Calculated properties

scheelite-type praseodymium orthoarsenate; rMS-RPBEl (remark: other calculations of this phase find no net moment); total magnetic moment 2.00 μB per formula unit